Calculated properties

In5P2As3 [I-4m2] | DFT-r2SCAN | lowest q = 0 optical phonon frequency ν_opt (minus sign if imaginary): 45.98 1/cm | direction-averaged CLTE at 300 K: 4.604 ppm/K | overall Grueneisen parameter (T = 300 K): 0.587 | heat capacity Cp at 300 K: 233.6 J/(mol K) | entropy at 298.15 K: 363.8 J/(mol K)
Ag2CuAl [Pmmm, no. 47] | DFT-PBEsol | lowest q = 0 optical phonon frequency ν_opt (minus sign if imaginary): 80.68 1/cm | direction-averaged CLTE at 300 K: 17.23 ppm/K | overall Grueneisen parameter (T = 300 K): 2.397 | heat capacity Cp at 300 K: 99.52 J/(mol K) | entropy at 298.15 K: 150.24 J/(mol K)
PtPd3 [Cmmm, no. 65] | PET-OMAD-S (machine-learned potential) | lowest q = 0 optical phonon frequency ν_opt (minus sign if imaginary): 104.1 1/cm | direction-averaged CLTE at 300 K: 11.97 ppm/K | overall Grueneisen parameter (T = 300 K): 2.958 | heat capacity Cp at 300 K: 98.52 J/(mol K) | entropy at 298.15 K: 144.48 J/(mol K)
Pb3S2Se [P-3m1, no. 164] | PET-OMAD-S (machine-learned potential) | lowest q = 0 optical phonon frequency ν_opt (minus sign if imaginary): 42.50 1/cm | direction-averaged CLTE at 300 K: 23.17 ppm/K | α⊥c(300 K): 12.37 ppm/K | c-axis coefficient of thermal expansion (CTE) at 300 K: 44.76 ppm/K | overall Grueneisen parameter (T = 300 K): 2.348 | heat capacity Cp at 300 K: 153.48 J/(mol K)
half-Heusler TiNiGe [F-43m, no. 216] | DFT-PBEsol | lowest q = 0 optical phonon frequency ν_opt (minus sign if imaginary): 245.9 1/cm | mean clamped-ion dielectric constant: 21.69 | direction-averaged CLTE at 300 K: 7.989 ppm/K | overall Grueneisen parameter (T = 300 K): 1.499 | heat capacity Cp at 300 K: 68.31 J/(mol K) | entropy at 298.15 K: 76.38 J/(mol K)
SiN2 [Pa-3] | DFT-r2SCAN | lowest q = 0 optical phonon frequency ν_opt (minus sign if imaginary): 418.6 1/cm | direction-averaged CLTE at 300 K: 2.984 ppm/K | overall Grueneisen parameter (T = 300 K): 1.182 | heat capacity Cp at 300 K: 35.25 J/(mol K) | entropy at 298.15 K: 17.352 J/(mol K)
BaBi2O6 [P-31m] | DFT-r2SCAN | lowest q = 0 optical phonon frequency ν_opt (minus sign if imaginary): 86.77 1/cm | direction-averaged CLTE at 300 K: 5.199 ppm/K | overall Grueneisen parameter (T = 300 K): 0.568 | heat capacity Cp at 300 K: 182.16 J/(mol K) | entropy at 298.15 K: 227.07 J/(mol K)
zirconium oxide (ZrO2) [P4_2/nmc, no. 137] | DFT-PBEsol | lowest q = 0 optical phonon frequency ν_opt (minus sign if imaginary): 117.5 1/cm | direction-averaged CLTE at 300 K: 10.29 ppm/K | α⊥c(300 K): 8.940 ppm/K | c-axis coefficient of thermal expansion (CTE) at 300 K: 13.00 ppm/K | overall Grueneisen parameter (T = 300 K): 2.017 | heat capacity Cp at 300 K: 57.96 J/(mol K) [measured: linear thermal expansion coefficient 10 10⁻⁶/K (tetragonal, ceramic, yttria-stabilised (Y-TZP)), linear thermal expansion coefficient 11.4 10⁻⁶/K (tetragonal, along c, yttria-stabilised), heat capacity 51.6 J/(mol K) (tetragonal, ceramic, 298 K)]
Mg2NiAu [Fm-3m, no. 225] | PET-OMAD-S (machine-learned potential) | lowest q = 0 optical phonon frequency ν_opt (minus sign if imaginary): 94.38 1/cm | direction-averaged CLTE at 300 K: 19.41 ppm/K | overall Grueneisen parameter (T = 300 K): 2.154 | heat capacity Cp at 300 K: 96.20 J/(mol K) | entropy at 298.15 K: 140.36 J/(mol K)
Ca2SrO3 [P-3m1, no. 164] | DFT-r2SCAN | lowest q = 0 optical phonon frequency ν_opt (minus sign if imaginary): 121.3 1/cm | direction-averaged CLTE at 300 K: 11.52 ppm/K | α⊥c(300 K): 11.60 ppm/K | c-axis coefficient of thermal expansion (CTE) at 300 K: 11.34 ppm/K | overall Grueneisen parameter (T = 300 K): 1.562 | heat capacity Cp at 300 K: 130.92 J/(mol K)
TaZrWMo [F-43m, no. 216] | DFT-PBEsol | lowest q = 0 optical phonon frequency ν_opt (minus sign if imaginary): 154.9 1/cm | direction-averaged CLTE at 300 K: 6.623 ppm/K | overall Grueneisen parameter (T = 300 K): 1.759 | heat capacity Cp at 300 K: 99.28 J/(mol K) | entropy at 298.15 K: 142.72 J/(mol K)
B27 hafnium monoboride (HfB) | PET-OMAD-S (machine-learned potential) | lowest q = 0 optical phonon frequency ν_opt (minus sign if imaginary): 123.9 1/cm | direction-averaged CLTE at 300 K: 6.503 ppm/K | overall Grueneisen parameter (T = 300 K): 1.318 | heat capacity Cp at 300 K: 39.94 J/(mol K) | entropy at 298.15 K: 45.30 J/(mol K)